DFT-r2SCAN gives Sr5Au2O8 in I4/mmm an Au 5d electron count per atom (filled states) of 8.8, a centroid of the occupied Au 5d PDOS (E_VBM = 0) of -4.28 eV, an O 2p electron count per atom (filled states) of 5.2 and a centroid of the occupied O 2p PDOS (E_VBM = 0) of -2.03 eV.
r2SCAN+rVV10 gives KSmTe2 in R-3m a K 3p electron count per atom (filled states) of 6.0, a centroid of the occupied K 3p PDOS (E_VBM = 0) of -13.70 eV, a Sm 5d electron count per atom (filled states) of 1.9, a Te 5s electron count per atom (filled states) of 1.7, a centroid of the occupied Te 5s PDOS (E_VBM = 0) of -10.05 eV and a Te 5p electron count per atom (filled states) of 4.8.
DFT-r2SCAN gives KYb3F10 in Fm-3m a F 2p electron count per atom (filled states) of 5.6 and a centroid of the occupied F 2p PDOS (E_VBM = 0) of -2.92 eV.
DFT-r2SCAN gives Ra4PbO5 in I4 a Pb 6s electron count per atom (filled states) of 1.8, a centroid of the occupied Pb 6s PDOS (E_VBM = 0) of -6.55 eV, a Pb 6p electron count per atom (filled states) of 1.4, a centroid of the occupied Pb 6p PDOS (E_VBM = 0) of -2.11 eV, an O 2p electron count per atom (filled states) of 5.3 and a centroid of the occupied O 2p PDOS (E_VBM = 0) of -1.27 eV.
DFT-r2SCAN predicts that SrCaMg2Au4 in R-3m has an Au 5d electron count per atom (filled states) of 9.8 and an occupied Au 5d band center relative to the Fermi level of -4.87 eV.
DFT-r2SCAN predicts that Pd3SbAs in C2/m has an As 4s electron count per atom (filled states) of 1.7, an occupied As 4s band center relative to the Fermi level of -11.68 eV, an As 4p electron count per atom (filled states) of 3.4 and an occupied As 4p band center relative to the Fermi level of -4.38 eV.
DFT-r2SCAN predicts that Nb4GaC2N in P-6m2 has a C 2p electron count per atom (filled states) of 3.2, an occupied C 2p band center relative to the Fermi level of -5.06 eV, a N 2p electron count per atom (filled states) of 4.1 and an occupied N 2p band center relative to the Fermi level of -5.11 eV.
DFT-r2SCAN gives Ni6Zn5Ge in Cmmm a Ge 4p electron count per atom (filled states) of 3.5 and an occupied Ge 4p band center relative to the Fermi level of -4.86 eV.
r2SCAN+U gives Cs4Fe2O5 in C2/c a Cs 5p electron count per atom (filled states) of 5.9, a centroid of the occupied Cs 5p PDOS (E_VBM = 0) of -8.04 eV, a Fe 3d electron count per atom (filled states) of 5.8, a centroid of the occupied Fe 3d PDOS (E_VBM = 0) of -4.68 eV, an O 2p electron count per atom (filled states) of 5.3 and a centroid of the occupied O 2p PDOS (E_VBM = 0) of -1.73 eV.
DFT-r2SCAN gives V2Pd8As in Immm a V 3d electron count per atom (filled states) of 3.6, an occupied V 3d band center relative to the Fermi level of -1.94 eV, a Pd 4d electron count per atom (filled states) of 9.3, an occupied Pd 4d band center relative to the Fermi level of -3.26 eV, an As 4s electron count per atom (filled states) of 1.5 and an occupied As 4s band center relative to the Fermi level of -12.57 eV.
r2SCAN+rVV10 predicts that Rb2GeCl5F in I4mm has a Cl 3p electron count per atom (filled states) of 5.5, a centroid of the occupied Cl 3p PDOS (E_VBM = 0) of -1.45 eV, a F 2p electron count per atom (filled states) of 5.6 and a centroid of the occupied F 2p PDOS (E_VBM = 0) of -3.22 eV.
DFT-r2SCAN gives Hf2TiRh3 in Immm a Hf 5d electron count per atom (filled states) of 2.9, an occupied Hf 5d band center relative to the Fermi level of -2.64 eV, a Ti 3d electron count per atom (filled states) of 2.7, an occupied Ti 3d band center relative to the Fermi level of -2.70 eV, a Rh 4d electron count per atom (filled states) of 8.3 and an occupied Rh 4d band center relative to the Fermi level of -3.18 eV.
DFT-r2SCAN predicts that Sr3CaCl4F4 in P4mm has a Cl 3p electron count per atom (filled states) of 5.8, a centroid of the occupied Cl 3p PDOS (E_VBM = 0) of -0.94 eV, a F 2p electron count per atom (filled states) of 5.8 and a centroid of the occupied F 2p PDOS (E_VBM = 0) of -2.69 eV.
DFT-r2SCAN gives Hf4In5Ga2 in P2/m a Hf 5d electron count per atom (filled states) of 3.1, an occupied Hf 5d band center relative to the Fermi level of -2.37 eV, an In 5s electron count per atom (filled states) of 1.0, an occupied In 5s band center relative to the Fermi level of -6.37 eV, an In 5p electron count per atom (filled states) of 2.1 and an occupied In 5p band center relative to the Fermi level of -3.52 eV.
DFT-r2SCAN gives YSbO2S in P21/m an O 2p electron count per atom (filled states) of 5.0, a centroid of the occupied O 2p PDOS (E_VBM = 0) of -4.32 eV, a S 3p electron count per atom (filled states) of 4.8 and a centroid of the occupied S 3p PDOS (E_VBM = 0) of -1.69 eV.
DFT-r2SCAN predicts that Fe2Rh4ZnAl in P4/mmm has an Al 3p electron count per atom (filled states) of 2.3 and an occupied Al 3p band center relative to the Fermi level of -4.01 eV.
DFT-r2SCAN predicts that SrLa(BO3)2 in C2/c has a La 5d electron count per atom (filled states) of 1.1, an occupied La 5d band center relative to the Fermi level of -3.17 eV, a La 4f electron count per atom (filled states) of 0.2, an occupied La 4f band center relative to the Fermi level of -2.06 eV, a B 2p electron count per atom (filled states) of 1.0 and an occupied B 2p band center relative to the Fermi level of -4.08 eV.
r2SCAN+rVV10 gives K4OBr2 in I4/mmm a K 3p electron count per atom (filled states) of 6.0, a centroid of the occupied K 3p PDOS (E_VBM = 0) of -14.21 eV, an O 2p electron count per atom (filled states) of 5.4, a centroid of the occupied O 2p PDOS (E_VBM = 0) of -0.54 eV, a Br 4p electron count per atom (filled states) of 5.7 and a centroid of the occupied Br 4p PDOS (E_VBM = 0) of -4.00 eV.
DFT-r2SCAN predicts that ordered YGe0.75Si0.25 in Pmm2 has an Y 4d electron count per atom (filled states) of 2.2, an occupied Y 4d band center relative to the Fermi level of -2.14 eV, a Ge 4s electron count per atom (filled states) of 1.3, an occupied Ge 4s band center relative to the Fermi level of -8.89 eV, a Ge 4p electron count per atom (filled states) of 2.9 and an occupied Ge 4p band center relative to the Fermi level of -2.87 eV.
DFT-r2SCAN gives Ca3IrO6 in P21/c an Ir 5d electron count per atom (filled states) of 6.0, a centroid of the occupied Ir 5d PDOS (E_VBM = 0) of -5.09 eV, an O 2p electron count per atom (filled states) of 5.1 and a centroid of the occupied O 2p PDOS (E_VBM = 0) of -2.64 eV.
DFT-r2SCAN gives YNi5Ga7 in Imm2 an Y 4d electron count per atom (filled states) of 2.3, an occupied Y 4d band center relative to the Fermi level of -2.96 eV, a Ni 3d electron count per atom (filled states) of 8.9, an occupied Ni 3d band center relative to the Fermi level of -2.06 eV, a Ga 4s electron count per atom (filled states) of 1.1 and an occupied Ga 4s band center relative to the Fermi level of -6.94 eV.
r2SCAN+U predicts that CuPdP2O7 in C2 has a Cu 3d electron count per atom (filled states) of 9.1, a centroid of the occupied Cu 3d PDOS (E_VBM = 0) of -4.22 eV, a Pd 4d electron count per atom (filled states) of 8.6, a centroid of the occupied Pd 4d PDOS (E_VBM = 0) of -1.25 eV, a P 3p electron count per atom (filled states) of 1.1 and a centroid of the occupied P 3p PDOS (E_VBM = 0) of -6.73 eV.
r2SCAN+rVV10 gives NiZrTe2 in Cmce a Te 5p electron count per atom (filled states) of 4.3 and an occupied Te 5p band center relative to the Fermi level of -3.26 eV.
r2SCAN+rVV10 gives C30H28Co2N6O10 in P-1 a C 2p electron count per atom (filled states) of 2.6, a centroid of the occupied C 2p PDOS (E_VBM = 0) of -5.90 eV, an O 2p electron count per atom (filled states) of 4.8 and a centroid of the occupied O 2p PDOS (E_VBM = 0) of -4.67 eV.